Calculations on Cs2SnS2 [P2_1/c] with r2SCAN+rVV10 yield a mean Bader effective charge Q_B of Cs of 0.78 e, a mean Bader effective charge Q_B of Sn of 0.81 e and a mean Bader effective charge Q_B of S of -1.19 e. With r2SCAN+rVV10, we obtain for a-SiTeSe (atomic ratio Si:Te:Se = 5:49:46) (remark: a learned potential made the glass) a mass per unit volume of 4.97 g/cm3.